YScGa2O6 (P-3) / r2SCAN / volume of the unit cell (Z = 3): 348.4 Å³
ThSi (Pm-3m) / r2SCAN+SOC / volume of the unit cell: 48.06 Å³ / number of formula units Z: 1
BaGeO2 (Pnma) / r2SCAN+rVV10 / volume of the unit cell (Z = 4): 310.6 Å³
ordered Mg0.5Cd0.5Se0.5Te0.25S0.25 (P1) / SevenNet-0+D3(BJ) (machine-learned potential) / volume of the unit cell: 220.8 Å³ / number of atoms in the cell: 8
SrAgBi (P6_3mc) / r2SCAN / volume of the unit cell (Z = 2): 181.2 Å³
PdTiF8 (C2) / r2SCAN+rVV10 / volume of the unit cell (Z = 2): 241.4 Å³
CuAlSnO4 (Imma) / PBEsol / volume of the unit cell (28 atoms): 310.8 Å³ / volume per atom: 11.10 Å³
Cd3Zn2Se3Te2 (Cm) / PET-OMat-S (machine-learned potential) / volume of the unit cell (20 atoms): 593.0 Å³